First-principles data

crystal & space group & system & theory & remark & result \\
\hline
LiYb$_2$Cl$_5$ & C2/c & - & DFT-HSE06 & - & high-frequency dielectric constant 3.26; n 1.80; n$_{max}$ − n$_{min}$ 0.014; sub-bandgap reflectance 0.082; α$_e$ 17.9 Å³ per formula unit \\
Nd$_2$Ni$_2$Al & Immm & (001)-oriented surface, ISPIN = 1 & DFT-r2SCAN & - & work function Φ 2.24 eV \\
CaTiIr & P4/nmm & - & DFT-r2SCAN & - & formation energy from the elements -0.64 eV per atom \\
beta-Ga$_2$O$_3$ & - & Ga-site Li adjacent to Ga-site Li (Li$_{\mathrm{Ga}}$–Li$_{\mathrm{Ga}}$) & DFT-HSE06 & - & (1-/0) acceptor level above the valence band 2.06 eV; (1-/0) acceptor level below the conduction band 2.12 eV; (3-/1-) transition level above the valence band 2.18 eV; (3-/1-) transition level below the conduction band 2.00 eV \\
Ni2WAl & P-1 & - & DFT-r2SCAN & the magnetic order is undecided & site magnetic moment (max.) 0.41 μB; magnitude of the spin polarisation of the Fermi-level density of states 18 % \\
CdLuNO & Pmma & - & SevenNet-l3i5 (machine-learned potential) & - & incompressibility 110 GPa \\
Cr6GaAl & Pm-3 & - & DFT-r2SCAN & - & elastic constant C$_{11}$ 183 GPa; elastic constant C$_{12}$ 43.6 GPa; elastic constant C$_{44}$ 71.6 GPa \\
Ba$_6$AuScHf$_2$Ti$_2$O$_{18}$ & I4/mmm & - & DFT-r2SCAN & - & theoretical density 7.31 g cm⁻³; energy above the lowest-energy combination of other phases 11 meV per atom; cohesive energy E$_c$ 6.22 eV per atom \\
Sr$_3$Ga$_4$Al$_2$ & P$\bar{6}$m2 & - & DFT-r2SCAN & - & incompressibility 46 GPa \\
YSbF$_8$ & P2$_1$/m & - & DFT-r2SCAN & - & Y phonon band center 183 cm-1; Sb phonon band center 250 cm-1; F phonon band center 320 cm-1 \\
TbCrO3 & Pnma & at 300 K & r2SCAN+U & - & phonon frequency below which 50% of the heat is carried for a grain size of 100 nm 79 cm-1; phonon frequency below which 90% of the heat is carried for a grain size of 100 nm 295 cm-1 \\
cubic CsCl (110)/cuprite Cu$_2$O (110) stack & - & - & r2SCAN+rVV10 & - & shortest interatomic distance across the interface 2.15 Å \\
Mg$_2$Zn$_3$Se$_5$ & R3m & - & DFT-r2SCAN & - & formation energy from the elements -1.08 eV per atom \\
Mg$_3$B$_7$O$_{13}$S & I$\bar{4}$c2 & - & DFT-r2SCAN & has imaginary modes & frequency of the most unstable phonon mode -98 cm-1; maximum phonon frequency 1288 cm-1; highest long-wavelength LO phonon frequency ω$_{LO}$ 1265 cm-1 \\
SrSnS$_2$ & P2$_1$/c & (001)-oriented surface, terminated by S over Sn & r2SCAN+rVV10 & - & energy of occupied surface states above the valence band maximum 0.13 eV; E$_{CBM}$ − E$_{SS}$ (lowest unoccupied surface state) 0.24 eV; half the trace of the surface stress tensor (tensile positive) 0.4 N/m \\
In$_4$As$_3$Te & I$\bar{4}$2m & - & r2SCAN+rVV10 & - & optical dielectric constant (real part, 633 nm) 8.5; imaginary part of the dielectric constant at a wavelength of 633 nm 0.49 \\